Calculated properties

Q: What does r2SCAN's bands fitted to HSE06's (with spin-orbit coupling) give for Bi2Te3 [Fddd] (temperature: 600, bands: hse06, doping: 19)?
A: The band gap of the bands used, in HSE06 with spin-orbit coupling, negative for an overlap is 0.29 eV.

Task: estimate the r2SCAN's bands fitted to HSE06's (with spin-orbit coupling) result for orthorhombic iron disilicide (temperature: 600, bands: hse06, doping: 19).
Answer: band gap of the bands used, in HSE06 with spin-orbit coupling, negative for an overlap 1.60 eV